Simulation summary

Formula  Symmetry  Case  Functional  Remark  Result  experimental value
Ga2Zn  I4/mmm, #139  -  r2SCAN  -  states at the Fermi level per eV per atom of its element (Zn 3d) 0.010; states at the Fermi level per eV per atom of its element (Ga 4s) 0.13; states at the Fermi level per eV per atom of its element (Ga 4p) 0.28  -
RuRhInSn  Pmmm  -  r2SCAN  -  electrons per atom (filled shells, In 5p) 2.0; band centre from the Fermi level (filled shells, In 5p) -4.56 eV; electrons per atom (filled shells, Sn 5s) 1.2; band centre from the Fermi level (filled shells, Sn 5s) -8.94 eV; electrons per atom (filled shells, Sn 5p) 2.5; band centre from the Fermi level (filled shells, Sn 5p) -4.72 eV  -
Zn5Pd4Zr  P4/mmm, #123  -  r2SCAN  -  field gradient Vzz (Zr) 2.87 ×10²¹ V/m²; field gradient's asymmetry (Zr) 0.00; quadrupole coupling size (Zr) 12.2 MHz; highest NQR line (Zr) 3.66 MHz  -
BiSb  C2/m  -  r2SCAN+D4  -  density 8.07 g/cm³; energy above competing phases 47 meV/atom; states at Fermi level 0.11 per eV per atom  BiSb (R-3m): density = 8.392 g/cm³ (284.15 K, specific gravity of Bi-Sb alloy)
CsSrCO3F  P-6m2  -  HSEsol  -  calculated smallest direct gap 5.908 eV  -
CuPt-ordered GaInP2  -  -  r2SCAN  -  band gap's slope at 300 K -0.35 meV/K; band gap's zero point shift -72 meV; band gap's shift at 300 K -140 meV; band gap's change from 0 to 300 K -68 meV; mean electronic permittivity 9.70  -
hexagonal WC(10-10) on a rhombohedral GeTe(11-20) substrate  -  -  r2SCAN+rVV10  this method failed a lab check: work of separation  work of separation 1.35 J/m²  -
chromium monogermanide (CrGe)  P213, #198  calculated at 300 K  r2SCAN  -  median free path (heat carriers) 39 nm; median speed (heat carriers) 2.8 km/s; median lifetime (heat carriers) 11 ps  -
Mn2Te3O8  C2/c, #15  -  r2SCAN+U  -  shear modulus 25 GPa; Young's modulus 62 GPa  -
SnRuLa  Pnma, #62  -  r2SCAN  -  states at the Fermi level per eV per atom of its element (La 5d) 0.50; states at the Fermi level per eV per atom of its element (La 4f) 0.083; states at the Fermi level per eV per atom of its element (Ru 4d) 0.71; states at the Fermi level per eV per atom of its element (Sn 5s) 0.039; states at the Fermi level per eV per atom of its element (Sn 5p) 0.52  -
Nb2TaSb3  Imm2, #44  -  SevenNet-l3i5+D3(BJ) (machine-learned potential)  -  lowest optical phonon at the zone centre (negative if imaginary) 31.31 cm⁻¹  -
Ta4CeO12  I4/mmm, #139  -  r2SCAN  -  electron effective mass 14.00 electron masses  -
MgSb2F12  P-1  electrons  r2SCAN+SOC  -  Seebeck coefficient at 900 K (doping 1e+18 per cm³) -608 μV/K; Seebeck coefficient at 900 K (doping 1e+19 per cm³) -411 μV/K; Seebeck coefficient at 900 K (doping 1e+20 per cm³) -220 μV/K; Seebeck coefficient at 900 K (doping 1e+21 per cm³) -68 μV/K  -
Ga16Fe3Y4  P4/mmm, #123  -  r2SCAN  -  field gradient Vzz (Y) 1.92 ×10²¹ V/m²; field gradient's asymmetry (Y) 0.81  -
potassium ferrite (KFeO2)  P31c, #159  -  r2SCAN  -  density 2.60 g/cm³; energy above competing phases 55 meV/atom; cohesive energy 4.55 eV/atom  -
tetragonal antiperovskite Li2HOCl  -  -  optB88-vdW  -  hole mass (harmonic mean over directions) 1.367 m_e  -
Mn5Nb2Ti3  Amm2, #38  -  r2SCAN  -  density 6.70 g/cm³; cohesive energy 4.38 eV/atom; states at Fermi level 0.68 per eV per atom  -
α-lithium aluminate  R-3m, #166  -  r2SCAN  -  mean phonon frequency (Li) 377 cm-1; mean phonon frequency (Al) 445 cm-1; mean phonon frequency (O) 507 cm-1  -
tetragonal thallium monoselenide  -  -  vdW-DF3-opt2  -  formation energy -0.3 eV per atom  formation enthalpy = -61 kJ/mol (α, 298.15 K, electrochemical cell)
InSc2Ba3LiSb2O5  I-4m2, #119  -  r2SCANh  -  calculated least direct gap 1.64 eV; density 5.70 g/cm³; energy above competing phases 27 meV/atom  -
PdBaO3  C2/m, #12  -  MACE-MPA-0 (machine-learned potential)  -  bulk modulus 64 GPa  -
C9H16B9NO  P-1, #2  -  r2SCAN+rVV10  -  electron effective mass 15.00 electron masses  -
YAgZn  C2/m  -  r2SCAN  -  elastic constant (C46) 6.9 GPa  -
Mn4S3Te  Cm, #8  -  r2SCAN  not the ground state  magnetic moment 2.5 μB per atom  -
Sr2NiSn6  Amm2  -  r2SCAN  -  states at the Fermi level per eV per atom of its element (Sr 4d) 0.36; states at the Fermi level per eV per atom of its element (Ni 3d) 0.45; states at the Fermi level per eV per atom of its element (Sn 5s) 0.029; states at the Fermi level per eV per atom of its element (Sn 5p) 0.35  -
In3Cu4Ca2  Cmce, #64  -  r2SCAN  -  calculated band gap 0.0 eV  -
Sr3TeSe2  Immm, #71  mobile holes (h⁺)  r2SCAN+SOC  -  Seebeck coefficient at 300 K (doping 1e+18 per cm³) 422 μV/K; Seebeck coefficient at 300 K (doping 1e+19 per cm³) 234 μV/K; Seebeck coefficient at 300 K (doping 1e+20 per cm³) 102 μV/K; Seebeck coefficient at 300 K (doping 1e+21 per cm³) 36 μV/K  -
cubic barium fluoride  Fm-3m, #225  -  r2SCAN, Reuss's bound at 300 K  -  bulk modulus 57 GPa  bulk modulus = 57 GPa
Fe4YBaO7  P21, #4  -  r2SCAN+U  -  magnetic moment 0.1 μB per atom  -
PbInNb16Si6C8  P-6m2, #187  -  r2SCAN  -  shear modulus 100 GPa; Young's modulus 257 GPa  -
MgAg2SiS4  I-4, #82  mobile holes (h⁺)  r2SCAN+SOC  -  highest power factor over relaxation time (300 K) 18 ×10¹⁰ W/(m K² s); highest power factor over relaxation time (600 K) 34 ×10¹⁰ W/(m K² s); highest power factor over relaxation time (900 K) 38 ×10¹⁰ W/(m K² s)  -
Bi2AuK2Rb3  R-3m, #166  -  r2SCAN+rVV10  -  energy above hull 0.0 meV/atom; cohesive energy 2.18 eV/atom; density 5.00 g/cm³; formation energy with spin-orbit coupling -0.511 eV/atom  -